First-principles data

[r2SCAN meta-GGA] Mg2Y13 in P-1 (remark: metallic, and in good metals electrons carry most of the heat): bulk over shear modulus = 1.73, longitudinal sound speed = 4.11 km/s, transverse sound speed = 2.35 km/s, mean sound speed = 2.61 km/s, Debye temperature = 245 K, minimum lattice thermal conductivity = 0.49 W/(m K)
[r2SCAN+rVV10] chalcopyrite MgGeP2 (001)/tetragonal ZnSnP2 (100) interface: shortest distance across = 2.32 Å